Calculated properties

compound; symmetry; system; functional; remark; result
monoclinic LiH2As3O9; No. 14; -; r²SCAN; -; "E_above_hull 3 meV/atom; E_coh 4.05 eV/atom; crystallographic density Dx 3.41 g/cc"
monoclinic MnGa2I8; No. 12; -; r2SCAN+U+rVV10; -; avg. spin mag. moment per Mn (own + induced) 5 μB
tetragonal PtTiO4; No. 109; -; r2SCAN shifted to the HSE06 gap; -; "theoretical E_onset − Eg 0.52 eV; direct absorption edge (α = 10 μm⁻¹) 3.22 eV; absorption coefficient at 589 nm from direct transitions 0.00 per μm; ideal PCE at 0.5 μm absorber thickness (direct transitions only) 6.9 %"
hexagonal BaAl(BO3)F2; No. 190; vanadium substituting for aluminum; HSE06; -; "(+1/+2) double donor level above the valence band 1.30 eV; (+1/+2) double donor level below the conduction band 7.00 eV; (0/+1) donor level above the valence band 3.06 eV; (0/+1) donor level below the conduction band 5.24 eV; (−1/0) acceptor level above the valence band 5.62 eV; (−1/0) acceptor level below the conduction band 2.68 eV"
Gd3NbO7(010) [Cmcm]/ZrO2(001) [P42/nmc] heterojunction; -; -; r2SCAN+rVV10 with HSE06 band edges; 4f levels left out; "VBM of Gd3NbO7 relative to ZrO2 2.35 eV; CBM of Gd3NbO7 relative to ZrO2 0.91 eV"
Ga3AlP3Sb; Amm2; -; GFN1-xTB (tight binding); -; "arithmetic mean of the Voigt and Reuss shear moduli 33.30 GPa; modulus of elasticity (Hill average) 85.53 GPa; νH 0.284; hardness (Vickers, empirical estimate) 5.029 GPa; polycrystalline longitudinal sound velocity 5.257 km s⁻¹; aggregate shear-wave velocity VS 2.887 km s⁻¹"
monoclinic C5H10N2O2; No. 14; -; r2SCAN+rVV10; -; "H–N nearest-neighbor distance 1.02 Å; C–H nearest-neighbor distance 1.09 Å; C–O nearest-neighbor distance 1.24 Å"
monoclinic K2CuUCl8; No. 10; -; r2SCAN+U; -; me* along b 1.2 m₀
cubic YMn7O12; No. 204; -; r2SCAN+U; "has imaginary modes; without LO-TO splitting"; highest phonon wavenumber at q = 0 (without LO–TO splitting) 587 1/cm
trigonal Mg12Cd2Zn4Ni3O21; No. 164; -; r2SCAN+U; -; formation energy per atom -2.3 eV/atom
Cu4Ni2Sn3Sb3; R32; +1% biaxial strain in the (11-20) plane; r²SCAN; -; lowest zone-centre optic mode frequency (negative when imaginary) 76.48 1/cm
Rh5Pt; Amm2; -; r²SCAN; -; "plasma frequency 6.80 eV; rms electron group velocity at EF 3.87 ×10⁵ m/s; electrical resistivity times electron MFP 4.56 ×10⁻¹⁶ Ω m²; lowest Drude plasma frequency 6.23 eV; largest principal plasma frequency 7.15 eV; resistivity–mean free path product along the best axis 3.85 ×10⁻¹⁶ Ω m²"
tetragonal Rb2Pd4U6S17; No. 128; -; r²SCAN; -; "DOS effective mass md* of the conduction band 3.0 m₀; Nc at room temperature 1.3e+20 per cm³; gap to the next-higher conduction band in the same spin channel 0.00 eV; energy of the opposite-spin conduction band minimum above the CBM 0.38 eV; hole effective mass 3.0 m₀; mdh* 1.5 m₀"
monoclinic MgCuGaTe3; No. 8; -; r²SCAN; -; Debye temperature from elastic wave velocities 216.1 K
cubic LiRa2ReO6; No. 225; -; r²SCAN; -; "electric field gradient Vzz at Li 0.00 ×10²¹ V/m²; electric field gradient Vzz at Ra 0.00 ×10²¹ V/m²; electric field gradient Vzz at Re 0.00 ×10²¹ V/m²; electric field gradient Vzz at O 1.48 ×10²¹ V/m²; asymmetry parameter of the electric field gradient at O 0.00; magnitude of the O quadrupole coupling constant 0.917 MHz"
tetragonal ScTiNi2; No. 123; -; PBEsol; -; "electronic density of states near the Fermi level (within about 0.2 eV) 1.024 states/eV per atom; Fermi-surface average of vF 3.212 10⁵ m/s"
tetragonal CsKNa2S2; No. 99; -; HSE06; -; theoretical bandgap 3.3 eV
orthorhombic TeSe3O8; No. 40; -; r2SCAN+D3(BJ); doubtful; hole eff. mass (directional harmonic avg.) 1.465 m₀
tetragonal ZrNbAs; No. 139; -; HSE06; -; theoretical bandgap 0.0 eV
K2TeO3; P-3; F on O's site; HSE06; -; "(−1/+1) transition level above the valence band 3.10 eV; (−1/+1) transition level below the conduction band 1.66 eV"
Sc5Se7; C2/m; -; r²SCAN; -; "shear modulus of elasticity 38.6 GPa; Young's modulus E 98.6 GPa; Poisson ratio 0.28; crystallographic density Dx 4.84 g/cc; inverse volume compressibility 74.4 GPa; universal anisotropic index 0.64"
orthorhombic Y3Rh3In2Sn; No. 38; -; r²SCAN; -; mean atomic volume 21 Å3/atom
tetragonal MgCdHgTe3; No. 115; neutral cadmium vacancy defect, supercell size: 24 atoms; HSE06; doubtful: the moment doesn't fit the electron count, so bands are partly filled on this k-mesh; "theoretical largest energy gap near the Fermi level 1.013 eV; theoretical energy of the lowest unoccupied state relative to the highest occupied state 0.000 eV; total spin magnetic moment of the cell 1.242 μB; highest spin moment of any atom 0.236 μB"
triclinic C11H8N3NiS4; No. 2; -; r2SCAN+rVV10 shifted to the HSE06 gap; -; "refractive index at 589 nm at 49° to the c axis 0.77; refractive index at 589 nm at 46° to the c axis 1.26; principal refractive index at 589 nm (40° from a) 1.83"